Computed values

We ran r²SCAN+U shifted to the HSE06 gap on As2 Ba1 Fe1 O8 [C2/m] and found that its calculated absorption threshold measured from the band-gap energy is 0.04 eV, its absorption threshold for vertical transitions at α = 10 μm⁻¹ is 2.24 eV, its direct optical absorption coefficient α at λ = 589 nm is 1.9 per μm and its maximum theoretical PV efficiency for a 0.5-micrometer-thick absorber (direct absorption only) is 25.1 %. When sodium niobium tungsten oxide (NaNb2WO8) [P-1] is calculated with r²SCAN+U shifted to the HSE06 gap, the calculated absorption threshold measured from the band-gap energy is 0.38 eV, the absorption threshold for vertical transitions at α = 10 μm⁻¹ is 1.65 eV, the direct optical absorption coefficient α at λ = 589 nm is 11 per μm and the maximum theoretical PV efficiency for a 0.5-micrometer-thick absorber (direct absorption only) is 20.3 %. When Sr3Th2HfP6 [C2/m] is calculated with r²SCAN+rVV10 shifted to the HSE06 gap, the calculated absorption threshold measured from the band-gap energy is 0.51 eV, the absorption threshold for vertical transitions at α = 10 μm⁻¹ is 1.29 eV, the direct optical absorption coefficient α at λ = 589 nm is 26 per μm and the maximum theoretical PV efficiency for a 0.5-micrometer-thick absorber (direct absorption only) is 10.8 %. When KAg2CeCl8 [P-1] is calculated with r²SCAN+rVV10 shifted to the HSE06 gap, the calculated absorption threshold measured from the band-gap energy is 0.00 eV, the absorption threshold for vertical transitions at α = 10 μm⁻¹ is 0.48 eV and the maximum theoretical PV efficiency for a 0.5-micrometer-thick absorber (direct absorption only) is 13.6 %. When cesium barium arsenide (CsBaAs) [Pnma] is calculated with r²SCAN+rVV10 shifted to the HSE06 gap, the calculated absorption threshold measured from the band-gap energy is 0.34 eV, the absorption threshold for vertical transitions at α = 10 μm⁻¹ is 2.44 eV, the direct optical absorption coefficient α at λ = 589 nm is 0.65 per μm and the maximum theoretical PV efficiency for a 0.5-micrometer-thick absorber (direct absorption only) is 19.0 %. We ran r²SCAN+rVV10 shifted to the HSE06 gap on Sb2S3 [P21/c] and found that its calculated absorption threshold measured from the band-gap energy is 0.22 eV, its absorption threshold for vertical transitions at α = 10 μm⁻¹ is 2.89 eV, its direct optical absorption coefficient α at λ = 589 nm is 0.00 per μm and its maximum theoretical PV efficiency for a 0.5-micrometer-thick absorber (direct absorption only) is 13.3 %. We ran r²SCAN+rVV10 shifted to the HSE06 gap on Cd1 Ga1 S1 Sb1 [R3m] and found that its calculated absorption threshold measured from the band-gap energy is 0.79 eV, its absorption threshold for vertical transitions at α = 10 μm⁻¹ is 2.56 eV, its direct optical absorption coefficient α at λ = 589 nm is 7.6 per μm and its maximum theoretical PV efficiency for a 0.5-micrometer-thick absorber (direct absorption only) is 20.6 %. We ran r²SCAN+U shifted to the HSE06 gap on titanium oxide (Ti2O3) [Immm] and found that its calculated absorption threshold measured from the band-gap energy is 0.42 eV, its absorption threshold for vertical transitions at α = 10 μm⁻¹ is 4.06 eV, its direct optical absorption coefficient α at λ = 589 nm is 2.1 per μm and its maximum theoretical PV efficiency for a 0.5-micrometer-thick absorber (direct absorption only) is 18.5 %.